Calculated properties

At the r²SCAN level, hexagonal Zr3Ti2Ge3 (P63/mcm, No. 193) shows a density of 6.72 g/cm³, an energy above competing phases of -10 meV/atom, a cohesive energy of 5.63 eV/atom and a states at Fermi level of 0.46 per eV per atom.